GaAg2BSe4 [I-4, #82] was studied in PBEsol, where its unit cell volume (16 atoms) equals 343.7 Å³.
Within r2SCAN, LiCuPt2 [Fm-3m, #225] is found to have a unit-cell volume (16 atoms) of 208.8 Å³.
CaPtGa3 [I4mm] was studied in r2SCAN, where its unit cell volume (Z = 2) equals 192.8 Å³ and its volume per atom equals 19.28 Å³.
Within LDA, Sn2TiS6 [C2/m, #12] is found to have a cell volume (Z = 2) of 365.2 Å³.
NiBiSr2O6 [I4/m, #87] was studied in r²SCAN+U, where its unit cell volume equals 257.8 Å³ and its number of formula units Z equals 2.
Ni5AsTe2 [Fmmm] was studied in r²SCAN+D3(BJ), where its cell volume V (32 atoms) equals 509.4 Å³ and its volume per atom equals 15.92 Å³.
Within N12, AsOF [R-3m, #166] is found to have a cell volume (hexagonal axes, 18 atoms) of 226.2 Å³.
Within r2SCAN, Sn2In5 [C2/m, #12] is found to have a volume of the unit cell of 377.2 Å³, a number of formula units Z of 2 and a volume per atom of 26.94 Å³.